DFT results

CsKPbF6 [P312] / r2SCAN+rVV10 / volume of the conventional unit cell (Z = 1): 204.7 Å³
In2 Te3 [I4₁md, #109] / vdW-DF2 / unit cell volume: 932.1 Å³ / number of atoms in the cell: 20 / volume per atom: 46.61 Å³
V3Te4Se2 [Cm] / rev-vdW-DF2 / unit-cell volume (Z = 2): 409.8 Å³
rock-salt NaCl [Fm-3m] / rev-vdW-DF2 / unit-cell volume: 176.1 Å³ / number of atoms in the cell: 8 / volume per atom: 22.01 Å³
Al9 Pt2 Sr1 [P6/mmm, #191] / r2SCAN / volume of the conventional unit cell (Z = 1): 230.7 Å³ / volume per atom: 19.23 Å³
Pb3 Zn1 Zr5 [P6₃/mcm, #193] / PBEsol / conventional cell volume (Z = 2): 383.3 Å³
Mo1 Nb1 P3 Ta1 [Cm, #8] / PET-OMat-S (machine-learned potential) / unit cell volume (12 atoms): 186.5 Å³
Au6 In2 Pd1 [C2/m, #12] / r2SCAN / unit cell volume: 322.2 Å³ / number of atoms in the cell: 18